Computed values

formula, symmetry, functional, Kurtz–Perry effective second-harmonic generation coefficient dKP [pm/V], d_max for E(2ω) ∥ E(ω) [pm/V], Miller's delta [pm/V]
Ga5La3O14Pd, No. 150, DFT-r2SCAN, 2.53, 3.66, 0.074
SrTeSe2, Pm, DFT-r2SCAN, 420, 695, 0.383
Te2SO4F6, P212121, DFT-r2SCAN, 0.79, 1.08, 0.171
OSe3Te, No. 1, DFT-r2SCAN, 54.1, 97.9, 0.118
Rb3Ta(O2)4, I-42m, DFT-r2SCAN, 0.54, 0.73, 0.128
BaO2SrTe2Zn2, No. 156, DFT-r2SCAN, 3.46, 6.92, 0.039
ZnBeSe2, Pmn21, DFT-r2SCAN, 9.01, 13.0, 0.073
Ga3AlN4, Cm, DFT-r2SCAN, 1.48, 1.99, 0.022
Ba3O7Ti2, No. 42, DFT-r2SCAN, 6.70, 10.9, 0.115
LuO19Ta7, No. 188, DFT-r2SCAN, 0.57, 0.82, 0.008
AgBiSeS, P63mc, DFT-r2SCAN, 89.2, 103, 0.055
BeS4Zn3, No. 121, DFT-r2SCAN, 6.32, 8.63, 0.078
C4H12BKO12Sr, P1, DFT-r2SCAN, 0.51, 0.97, 0.175
sodium monophosphide, No. 19, DFT-r2SCAN, 14.3, 19.6, 0.066